Computed values

We ran r²SCAN on GaPdCoTi (F4̄3m, No. 216) and found that its E_hull is 37 meV/atom, its cohesive energy Ec is 4.65 eV atom⁻¹, its total density of states (TDOS) at EF is 0.38 per eV per atom, its bare electronic specific heat coefficient γ is 3.56 mJ/(mol K²) and its ρ_calc is 8.48 g cm⁻³.
We ran PBEsol+DMFT on L12 Ru₃Nb (Pm3̄m, No. 221) and found that its Sommerfeld coefficient γ is 12.668 mJ/(mol K²).
We ran r²SCAN on rock-salt TiC and found that its direction-averaged CLTE at 300 K is 5.633 10⁻⁶/K, its Grüneisen parameter at 300 K is 1.590, its Cp at 300 K is 34.42 J/(mol K) and its third-law entropy at 298.15 K is 24.56 J/(mol K). When it is measured, the linear thermal expansion coefficient is 7.4 10⁻⁶/K (fcc), the heat capacity is 32.6 J/(mol K) (cubic, ceramic, 293 K) and the standard entropy is 24.2 J/(mol K) (298 K).
We ran r²SCAN on LaBaGe (P4/nmm, No. 129) and found that its E_hull is 67 meV/atom, its cohesive energy Ec is 3.94 eV atom⁻¹, its total density of states (TDOS) at EF is 0.38 per eV per atom, its bare electronic specific heat coefficient γ is 2.73 mJ/(mol K²) and its ρ_calc is 5.46 g cm⁻³.